AcPdGe<sub>2</sub>Si [I4mm, No. 107] by DFT (PBEsol) → magnetic moment per formula unit 0.00 μB